DFT results

CsEuF4 in Pnma, #62 by r²SCAN (remark: the magnetic order is undecided) -> magnetic moment 6.0 μB/formula unit
anti-Ruddlesden-Popper Sr4Sb2O in I4/mmm by r²SCAN -> total magnetic moment per formula unit 0.00 μB